ordered Au$_2$Cd$_{0.5}$Hg$_{0.5}$Br$_4$ (Amm2) | MN15-L (remark: doubtful) | hole mass (harmonic mean over directions) 2.069 m_e
PtGeSe (P2$_1$3) | DFT-r2SCAN | hole mass (harmonic mean over directions) 0.280 m_e
BaSrAgAuO4 (P-1) | OFR2 (remark: doubtful) | hole mass (harmonic mean over directions) 1.539 m_e
C$_6$H$_{18}$Cr$_2$N$_{12}$ (R$\bar{3}$), P = 1 GPa | r2SCAN+rVV10 (remark: doubtful) | hole mass (harmonic mean over directions) 5.585 m_e